LiCe2HO3 [Immm] by DFT (r2SCAN) → electrons per atom (filled shells, Ce 5d) 1.3, band centre from the valence band top (filled shells, Ce 5d) -5.15 eV, electrons per atom (filled shells, Ce 4f) 1.2, band centre from the valence band top (filled shells, Ce 4f) -0.77 eV, electrons per atom (filled shells, O 2p) 4.9, band centre from the valence band top (filled shells, O 2p) -4.71 eV
Hg2CrPaO6 [R-3] by r²SCAN+U → distance to the next valence band of its spin 0.20 eV
LiLaAgTe4 [P4/nmm] by r²SCAN+rVV10 → volume 29 Å³ per atom
NpI2F [R3m] by r²SCAN+rVV10 → electron mass (in the ab plane) 5.5 m_e, electron mass (along c) 28 m_e